DFT results

Ga2 Ge1 S1 (I$\bar{4}$2d, No. 122) by HSE06+SOC → undoped Seebeck coefficient (a, 900 K) -645 μV/K, undoped Seebeck coefficient (c, 900 K) -648 μV/K
F6 Mn1 Zn1 (R$\bar{3}$, No. 148) by HSE → sizes of the largest moments within atomic spheres (Mn) 2.54 μB
CaC2-type barium peroxide, start: r²SCAN by G0W0 from r2SCAN → least direct gap by G0W0 from r2SCAN 4.74 eV, excess of the least direct gap over the band gap by G0W0 from r2SCAN 0.00 eV
Sc6Ni2Zn (Immm) by r²SCAN → magnetic moment 0.00 μB per atom
Ge5 S1 Se3 Te1 (R3m, No. 160), at p = 3 GPa by r²SCAN → lowest optical phonon at the zone centre (negative if imaginary) 44.41 cm⁻¹
NiGe(101)/hexagonal CdSe(11$\bar{2}$0) interface by r2SCAN+rVV10 (remark: this method failed a lab check: work of separation) → work of separation 1.37 J/m²
As1 C2 Ga1 Zr4 (P$\bar{6}$m2, No. 187) by r²SCAN → interband ε2 (0.5 eV) 26, interband ε2 (0.75 eV) 17, interband ε2 (1 eV) 18, interband ε2 (1.25 eV) 20, interband ε2 (1.5 eV) 20, interband ε2 (2 eV) 15
B4 Fr2 O9 Si1 (C2, No. 5) by r²SCAN → electron density of states mass 0.49 m_e, effective density of conduction states at 300 K 8.6e+18 per cm³, distance to the next conduction band 1.46 eV, hole mass 16 m_e, hole density of states mass 19 m_e, effective density of valence states at 300 K 2.1e+21 per cm³
Ta$_{2}$N(11$\bar{2}$$\bar{1}$)/Ta$_{2}$C(01$\bar{1}$1) interface by r2SCAN+rVV10 → work of separation 5.62 J/m², shortest distance across 2.15 Å, contact potential -0.219 eV
Ge2 Ni1 Ti2 (P6$_{3}$/mmc, No. 194) by r²SCAN → formation energy -0.43 eV per atom
quartz-type germanium dioxide, F-for-O substitution neighboring an O monovacancy by HSE → metastable transition level above valence band (+2/+1) 1.44 eV, metastable transition level below conduction band (+2/+1) 4.03 eV, metastable transition level above valence band (+1/0) 4.34 eV, metastable transition level below conduction band (+1/0) 1.13 eV, metastable transition level above valence band (0/-1) 3.93 eV, metastable transition level below conduction band (0/-1) 1.54 eV
As1 Be1 P1 Sn1 (I2$_{1}$2$_{1}$2$_{1}$, No. 24), C-for-P substitution by r2SCAN with HSE06 band edges → transition level above valence band (0/-1) 0.03 eV, transition level below conduction band (0/-1) 1.35 eV
La1 Mg4 Sc5 (P4/mmm, No. 123) by r²SCAN → volume 24.9 Å³ per atom
NiAu2ScO6 (C2/c) by r2SCAN+U → states at Fermi level with spin-orbit coupling 0.29 per eV per atom
Al1 Ba3 P3 (Cmce, No. 64) by r2SCAN+rVV10 → formation energy -1.25 eV per atom
HfNb2AlC2 (P63/mmc) by r²SCAN → permittivity at 633 nm (ε1) 4.6, permittivity at 633 nm (ε2) 20
Ir2 Ni1 Y2 (Immm, No. 71) by r²SCAN → resistivity times mean free path along worst axis 27.9 ×10⁻¹⁶ Ω m²
Ti2Ni2SiGe (P21/m), 2 + 2 superlattice by GGA-PBEsol → bulk modulus 181 GPa
LaNiRu (Imma) by r²SCAN → shear modulus 30.8 GPa, Young's modulus 85.5 GPa, Poisson ratio 0.39, density 9.42 g/cm³, hydrostatic bulk modulus 125 GPa, universal anisotropy index 0.42
Ga$_{2}$Te$_{3}$ (gallium(III) telluride) (Cc, No. 9) by r2SCAN+rVV10 → theoretical band gap 0.94 eV; vs lab value: Ga2Te3 (defect zincblende, F-43m): band gap = 1.35 eV
Cs2NbCl6 (I4/mmm) by r2SCAN+rVV10 → theoretical band gap 0.48 eV
AgNO3 (R3m) by r²SCAN → nearest neighbours (N–O) 1.25 Å, nearest neighbours (Ag–O) 2.64 Å
Ba1 In3 Zn1 (I4mm, No. 107) by r2SCAN+D3(BJ) → density of states within about 0.4 eV of the Fermi level 0.337 states/eV per atom
Br4 Pb1 Tl2 (C2/m, No. 12), ε_[100] = -2.4%, uniaxial by HSE → longest distance from Br to its first shell of neighbours 3.708 Å, mean transverse strain 0.746 %